{"formula": "C8H24Cl2N2Si4", "sg": "P21/c", "xc": "r2SCAN+rVV10", "unit cell volume [Å³]": 857.6, "number of atoms in the cell": 80}
{"formula": "Al5P2As2Sb", "sg": "I-4m2", "xc": "GGA-PBEsol", "unit-cell volume [Å³]": 460.9, "number of formula units Z": 2, "volume per atom [Å³]": 23.04}